Calculated properties

Task: estimate the r2SCAN result for Sn2Ni4Y (I4/mcm).
Answer: plasma frequency 3.64 eV, √⟨v_F²⟩ 3.71 ×10⁵ m/s, ρ_0λ product 14.3 ×10⁻¹⁶ Ω m², minimum plasma frequency 3.20 eV, maximum Drude plasma frequency 4.39 eV and ρ_0λ along the best axis 10.3 ×10⁻¹⁶ Ω m²

Q: What does r2SCAN give for AlIn2La9 (P4/mmm)?
A: The plasma frequency is 3.34 eV, the √⟨v_F²⟩ is 3.24 ×10⁵ m/s, the ρ_0λ product is 15.9 ×10⁻¹⁶ Ω m², the minimum plasma frequency is 3.29 eV, the maximum Drude plasma frequency is 3.36 eV and the ρ_0λ along the best axis is 15.6 ×10⁻¹⁶ Ω m².

Q: What does r2SCAN give for CoLaP (I41md)?
A: The plasma frequency is 0.75 eV, the √⟨v_F²⟩ is 1.43 ×10⁵ m/s, the ρ_0λ product is 156 ×10⁻¹⁶ Ω m², the minimum plasma frequency is 0.55 eV, the maximum Drude plasma frequency is 1.04 eV and the ρ_0λ along the best axis is 94.4 ×10⁻¹⁶ Ω m².

Task: estimate the r2SCAN result for Mg2Ni5AlB2 (P4/mbm).
Answer: plasma frequency 4.24 eV, √⟨v_F²⟩ 3.85 ×10⁵ m/s, ρ_0λ product 12.0 ×10⁻¹⁶ Ω m², minimum plasma frequency 3.05 eV, maximum Drude plasma frequency 5.95 eV and ρ_0λ along the best axis 6.92 ×10⁻¹⁶ Ω m²

Q: What does r2SCAN give for Mn3MoW2B4 (Amm2)?
A: The plasma frequency is 2.24 eV, the √⟨v_F²⟩ is 2.55 ×10⁵ m/s, the ρ_0λ product is 27.0 ×10⁻¹⁶ Ω m², the minimum plasma frequency is 2.09 eV, the maximum Drude plasma frequency is 2.49 eV and the ρ_0λ along the best axis is 23.1 ×10⁻¹⁶ Ω m².

Q: What does r2SCAN give for CaSc2Pd3 (P4/mmm)?
A: The plasma frequency is 5.58 eV, the √⟨v_F²⟩ is 6.38 ×10⁵ m/s, the ρ_0λ product is 10.7 ×10⁻¹⁶ Ω m², the minimum plasma frequency is 5.35 eV, the maximum Drude plasma frequency is 5.70 eV and the ρ_0λ along the best axis is 10.5 ×10⁻¹⁶ Ω m².

Task: estimate the r2SCAN result for Ga3PdZr3 (C2/m).
Answer: plasma frequency 2.71 eV, √⟨v_F²⟩ 3.05 ×10⁵ m/s, ρ_0λ product 22.6 ×10⁻¹⁶ Ω m², minimum plasma frequency 2.27 eV, maximum Drude plasma frequency 2.95 eV and ρ_0λ along the best axis 19.6 ×10⁻¹⁶ Ω m²

Task: estimate the r2SCAN result for CuIrY2 (P21/m).
Answer: plasma frequency 3.54 eV, √⟨v_F²⟩ 3.64 ×10⁵ m/s, ρ_0λ product 15.6 ×10⁻¹⁶ Ω m², minimum plasma frequency 2.86 eV, maximum Drude plasma frequency 4.04 eV and ρ_0λ along the best axis 12.3 ×10⁻¹⁶ Ω m²

Q: What does r2SCAN give for Nb5Pd4Si4 (I4/m)?
A: The plasma frequency is 2.69 eV, the √⟨v_F²⟩ is 2.42 ×10⁵ m/s, the ρ_0λ product is 18.1 ×10⁻¹⁶ Ω m², the minimum plasma frequency is 2.58 eV, the maximum Drude plasma frequency is 2.90 eV and the ρ_0λ along the best axis is 15.7 ×10⁻¹⁶ Ω m².

Task: estimate the r2SCAN+rVV10 result for Sn2SrBa2Sb4 (C2/m).
Answer: plasma frequency 2.47 eV, √⟨v_F²⟩ 5.06 ×10⁵ m/s, ρ_0λ product 45.5 ×10⁻¹⁶ Ω m², minimum plasma frequency 1.14 eV, maximum Drude plasma frequency 3.38 eV and ρ_0λ along the best axis 25.6 ×10⁻¹⁶ Ω m²

Q: What does r2SCAN give for Ba4Zn3Si (Pmm2)?
A: The plasma frequency is 2.22 eV, the √⟨v_F²⟩ is 3.09 ×10⁵ m/s, the ρ_0λ product is 32.9 ×10⁻¹⁶ Ω m², the minimum plasma frequency is 1.29 eV, the maximum Drude plasma frequency is 3.11 eV and the ρ_0λ along the best axis is 18.0 ×10⁻¹⁶ Ω m².

Q: What does r2SCAN give for In5Ge (Cmmm)?
A: The plasma frequency is 7.89 eV, the √⟨v_F²⟩ is 11.6 ×10⁵ m/s, the ρ_0λ product is 9.79 ×10⁻¹⁶ Ω m², the minimum plasma frequency is 5.83 eV, the maximum Drude plasma frequency is 9.03 eV and the ρ_0λ along the best axis is 7.69 ×10⁻¹⁶ Ω m².